Crystal; Space group; Theory; Remark; Total spin moment per formula unit [μB]
Gd3Al5O12 garnet; -; DFT-r2SCAN; the magnetic order is undecided; 0.00
SrScSbS; P4/nmm; DFT-r2SCAN; -; 0.00
SrCuCl4 (strontium copper chloride); I4/mcm; DFT-HSE06; another spin order may be lower; 1.00
CsBiTe2; P-3m1; r2SCAN+rVV10; -; 0.00
CeTiGe (cerium titanium germanide); I4/mmm; DFT-r2SCAN; -; 3.0
SrNiO3 (strontium nickelate); Pm-3m; DFT-r2SCAN; -; 1.19
Al4Co4Ni4Cu3Ag; Immm; HSE03; another spin order may be lower; 6.93
MnRhP4 (manganese rhodium phosphide); P2/m; DFT-PBEsol; -; 0.12
CoGa5O9 (cobalt gallium oxide); P-1; DFT-r2SCAN; -; 0.00
Mg2NiS2O2; Cmmm; DFT-r2SCAN; another spin order may be lower; 1.10
CsWO3F; Cmc21; DFT-r2SCAN; -; 0.00
Lu2VO4(AsO4); I-4m2; r2SCAN+rVV10; -; 0.00
BaAg2MnTe4 (barium silver manganese telluride); I222; DFT-PBEsol; another spin order may be lower; 3.40
D0a NbPt3; -; DFT-PBEsol; -; 0.00
GdAcO3 (gadolinium actinium oxide); Pnma; DFT-r2SCAN; -; 0.00
AgIn2AsTe2; I-4m2; r2SCAN+rVV10; -; 0.00